{"compound": "C6H5FN2", "space_group": "P-1", "method": "HSE06+D3(BJ)", "conventional cell volume (Z = 2) [Å³]": 295.7, "volume per atom [Å³]": 10.56}
{"compound": "Hf4ZnInC2", "space_group": "P-6m2", "method": "DFT-r2SCAN", "conventional cell volume (Z = 1) [Å³]": 135.7}
{"compound": "Ru3Ge4", "space_group": "#166", "method": "DFT-r2SCAN", "conventional cell volume (hexagonal axes) [Å³]": 338.3, "number of formula units Z": 3, "volume per atom [Å³]": 16.11}
{"compound": "BaMgCu", "space_group": "P4/nmm", "method": "PET-OMat-S (machine-learned potential)", "conventional cell volume (Z = 2) [Å³]": 184.7, "volume per atom [Å³]": 30.78}
{"compound": "Ta3NbC2As2", "space_group": "#156", "method": "DFT-r2SCAN", "conventional cell volume (8 atoms) [Å³]": 113.9, "volume per atom [Å³]": 14.24}
{"compound": "PbTiO3", "space_group": "#160", "method": "DFT-PBE", "conventional cell volume (hexagonal axes) [Å³]": 194.0, "number of atoms in the cell": 15}
{"compound": "Cs2HfF6", "space_group": "P-3m1", "method": "DFT-r2SCAN", "conventional cell volume [Å³]": 175.8, "number of formula units Z": 1}
{"compound": "Ta2VSi2", "space_group": "#127", "method": "DFT (LDA)", "conventional cell volume (10 atoms) [Å³]": 143.8}
{"compound": "AlBN2", "space_group": "#160", "method": "vdW-DF-C09", "conventional cell volume (hexagonal axes) [Å³]": 99.45, "number of atoms in the cell": 12}
{"compound": "wurtzite GaN", "space_group": "P63mc", "method": "MACE-MPA-0 (machine-learned potential)", "conventional cell volume [Å³]": 46.70, "number of formula units Z": 2, "volume per atom [Å³]": 11.68}
{"compound": "L12 NbRu3", "method": "MS1", "conventional cell volume [Å³]": 57.68, "number of atoms in the cell": 4}
{"compound": "Ga2PAs", "space_group": "Pmn21", "method": "DFT-PBEsol", "conventional cell volume [Å³]": 170.6, "number of formula units Z": 2}
{"compound": "Nb5Mo", "space_group": "#12", "method": "r2SCAN+rVV10", "conventional cell volume [Å³]": 209.0, "number of atoms in the cell": 12}
{"compound": "Mg3Cd3Bi4", "space_group": "#156", "method": "DFT-r2SCAN", "conventional cell volume [Å³]": 284.1, "number of atoms in the cell": 10}
{"compound": "MgHg2", "space_group": "I4/mmm", "method": "DFT-PBEsol", "conventional cell volume [Å³]": 126.7, "number of formula units Z": 2}
{"compound": "AgAuCd2Bi2", "space_group": "#160", "method": "PET-OMat-S (machine-learned potential)", "conventional cell volume (hexagonal axes) [Å³]": 475.9, "number of atoms in the cell": 18, "volume per atom [Å³]": 26.44}
{"compound": "alpha-V2O5", "space_group": "Pmmn", "method": "MACE-MPA-0+D3(BJ) (machine-learned potential)", "conventional cell volume [Å³]": 183.2, "number of formula units Z": 2}
{"compound": "C15 PuPt2", "method": "DFT-r2SCAN", "conventional cell volume (Z = 8) [Å³]": 457.2, "volume per atom [Å³]": 19.05}
{"compound": "H4B2O4", "space_group": "P21/c", "method": "PET-MAD (a learned potential that was trained on r2SCAN), at its own relaxed structure and not DFT's", "conventional cell volume [Å³]": 354.8, "number of formula units Z": 4, "volume per atom [Å³]": 8.870}
{"compound": "Sr2RhO4", "space_group": "#139", "method": "SevenNet-0 (machine-learned potential)", "conventional cell volume [Å³]": 198.4, "number of formula units Z": 2, "volume per atom [Å³]": 14.17}
{"compound": "Co3Pd4Ni", "space_group": "Pmm2", "method": "DFT-PBEsol", "conventional cell volume [Å³]": 101.6, "number of formula units Z": 1, "volume per atom [Å³]": 12.70}
{"compound": "Cs2B12I12", "space_group": "R-3", "method": "r2SCAN+rVV10", "conventional cell volume (hexagonal axes) [Å³]": 4692, "number of formula units Z": 6}
{"compound": "PtNi3Ga4", "space_group": "#146", "method": "DFT-PBE", "conventional cell volume (hexagonal axes) [Å³]": 323.3, "number of atoms in the cell": 24, "volume per atom [Å³]": 13.47}
{"compound": "NO", "space_group": "#63", "method": "r2SCAN+D4", "conventional cell volume [Å³]": 260.8, "number of atoms in the cell": 16}